First-principles data

Formula, Space group, Theory, Result
tetragonal AlIn3Sc4, #123, DFT-r2SCAN, unit-cell volume 172.2 Å³; number of formula units Z 1
triclinic IrBaO5, #2, r²SCAN+rVV10, unit-cell volume 189.0 Å³; number of atoms in the cell 14
Al2TaNbO8, Cmmm, DFT-PBEsol, unit-cell volume 247.9 Å³; number of formula units Z 2
PbOsF6, R-3, DFT-r2SCAN, unit-cell volume (hexagonal axes) 319.3 Å³; number of atoms in the cell 24